First-principles data

Formula & Symmetry & Case & Functional & Remark & Result \\
\hline
Ac2FeN3 & Immm & - & r2SCAN & - & Fe spin moment magnitude (with SOC) 2.40 μ_B \\
NiAs-type barium oxide & - & (10$\bar{1}$0) slab, terminated by Ba over 2 O & r2SCAN & - & mean in-plane tensile surface stress 0.8 N/m \\
cubic Au2 Ga1 Mn1 & Fm$\bar{3}$m, #225 & - & r2SCAN & without LO-TO splitting & highest optical phonon frequency at Γ 164 cm-1 \\
ZrTi3Mn2 & P4/mmm & - & r2SCAN+rVV10 & - & heat of formation -0.07 eV atom⁻¹ \\
tetragonal Fe5 Ga1 Ti4 & P4/mmm, #123 & - & r2SCAN & - & heat of formation -0.18 eV atom⁻¹ \\
epitaxial gadolinium oxide/silicon(111) stack & - & - & r2SCAN with dielectric-dependent hybrid r2SCAN band edges & this method failed its lab check; 4f levels left out & ΔE$_{v}$ (Si relative to Gd$_{2}$O$_{3}$) 3.07 eV; CBM of Gd$_{2}$O$_{3}$ above the VBM of Si 3.34 eV \\
hexagonal Ti$_{2}$AlC(0001) contact to cubic lanthanum aluminate (110) & - & - & r2SCAN+rVV10 with HSE06 band edges & this method failed a lab check: a barrier's change between two metals on one substrate & φ$_{Bn}$ 0.50 eV; φ$_{Bp}$ 4.37 eV \\
BaZr2F10 & C2/c & Ta on Zr's site & r2SCAN with HSE06 band edges & - & zero-phonon transition energy for hole capture by the q = 0 defect 6.39 eV; lattice relaxation energy for hole capture by the 0 charge state 1.52 eV; avg. phonon energy (h⁺ capture at q = 0) 66 meV; lower bound on the electron–phonon coupling strength (Huang–Rhys S) for hole capture at defect charge 0 23.0; classical barrier for nonradiative hole capture in charge state 0 3.91 eV; PL band maximum ħω_max for radiative capture of a VBM hole in charge state 0 4.87 eV \\
orthorhombic Ca1 Ni2 O5 & Pmmn, #59 & at 300 K & r2SCAN+U & - & median group velocity v$_{g}$ of the heat carriers in the direction of maximum thermal conductivity 3.3 km/s; median relaxation time of heat-carrying phonons along the highest-κ direction 24 ps \\
tetragonal Ir1 O6 Sn2 & P4$_{2}$/mnm, #136 & - & r2SCAN & - & modulus of rigidity 94 GPa; Young's modulus 247 GPa \\
monoclinic As2 Sc5 Se4 & C2/m, #12 & - & r2SCAN with the coupling to phonons & - & electronic specific heat coefficient γ calculated with r2SCAN 7.68 mJ/(mol K²) \\
rhombohedral Ca1 In2 O6 Ti1 & R3, #146 & at 300 K & r2SCAN & - & lattice thermal conductivity κ$_{L}$ in the a direction 7.8 W/mK; lattice thermal conductivity κ$_{l}$ in the b direction 7.8 W/mK; κ$_{L}$ along c 7.2 W/mK \\